Calculated properties

r2SCAN+rVV10 and r2SCAN run on GaAl3Sb4 (P-43m, #215) (remark: signs depend on the cell's orientation) finished: piezoelectric stress coefficient (e14) = -0.12 C/m²
r2SCAN+U and HSE06 run on TiV3O8 (Cc, #9) (remark: signs depend on the cell's orientation) finished: piezoelectric stress coefficient (e31) = 0.16 C/m², piezoelectric stress coefficient (e32) = -0.24 C/m², piezoelectric stress coefficient (e33) = 0.36 C/m², piezoelectric stress coefficient (e35) = -0.17 C/m²
DFT (r2SCAN) run on BaGeTeO6 (P312) (remark: signs depend on the cell's orientation) finished: piezoelectric stress coefficient (e14) = -0.06 C/m², piezoelectric stress coefficient (e22) = -0.09 C/m²